Computed values

Formula	Space group	Theory	Result
C14H10CoN8O2	C2/m	r2SCAN+rVV10	hole effective mass along [010] 26 mₑ
K(IF5)2(HF2)	I4/mcm	r2SCAN meta-GGA	mh* (∥ c) 4.9 mₑ
SrPuBr4	R-3m	r2SCAN+rVV10	hole effective mass in the ab plane 5.2 mₑ
RbAgAl2Br8	P-3	r2SCAN+rVV10	hole effective mass in the ab plane 3.6 mₑ; mh* (∥ c) 6.7 mₑ
TbYSi2O7	C2	r2SCAN meta-GGA	hole effective mass mh* at 2° to the [10−1] axis 1.8 mₑ; hole effective mass along [010] 4.9 mₑ; hole effective mass mh* at 20° to the [101] axis 5.0 mₑ
K4OIBr	I4mm	r2SCAN+rVV10	hole effective mass in the ab plane 1.3 mₑ
CaPbHgO4	P2/m	r2SCAN meta-GGA	hole effective mass mh* at 21° to the [101] axis 1.9 mₑ; hole effective mass along [010] 4.7 mₑ; hole effective mass mh* at 9° to the [10−1] axis 6.8 mₑ
Rb2Li2ThSe4	C2/m	r2SCAN+rVV10	mh* (∥ a) 1.4 mₑ; hole effective mass along [010] 2.5 mₑ; hole effective mass perpendicular to the ab plane 29 mₑ